Simulation summary

According to r²SCAN+U, Sr₂ErMoO₆ (space group P2₁/c) has a site moments without 4f moments (Mo) of 0.54 μB.